DFT results

At the r2SCAN+rVV10 level, Y4GeAsTe2 (space group P2/m) shows a reflectivity at 450 nm of 33 %, a reflectivity at 550 nm of 33 %, a reflectivity at 633 nm of 35 % and a reflectivity at 650 nm of 35 %. According to r2SCAN+rVV10 with HSE06 band edges, O-site Cl in TaOI₂ (space group C2/m, #12) (at the chemical potentials of the host's decomposition phases) (remark: further charges may be stable) has an E_f(q = 0, EF = E_VBM) of 2.35 eV and an E_f(q = -1, EF = E_VBM) of 4.39 eV. At the PET-OMat-S (machine-learned potential) level, BaSrRhGe (space group R3m, #160) (remark: without LO-TO splitting) shows a top zone-centre optical mode of 200 cm-1. According to r²SCAN, Mg on Hf's site in HfO2 (space group Pca21) (remark: the host may rearrange around Mg_Hf(+1); the host may rearrange around Mg_Hf(0)) has a donor level (+/0) above Ev of 0.08 eV. At the r2SCAN+U level, MnVO4 (space group Cmcm) shows a mean Mn Bader volume of 7.9 Å³, a mean V Bader volume of 7.6 Å³ and a mean O Bader volume of 14.1 Å³. At the rVV10 level, a sheet of Ta2W3S8Se2 (space group Cm) (1 layer) shows a cleavage energy of 0.46 J/m^2. At the LDA level, a neutral N vacancy in Ti2ZnN (space group P63/mmc) shows a net moment change per monovacancy (ΔM_vac) of 0.00 μ_B. At the r²SCAN level, BaZnCr₂O₈ (space group R-3, #148) shows a B/G of 1.77, a longitudinal speed of sound of 4.66 km s⁻¹, a transverse speed of sound of 2.64 km s⁻¹, an average speed of sound of 2.94 km s⁻¹, a T_Debye of 369 K and a glass limit of κ_lat of 0.98 W/mK.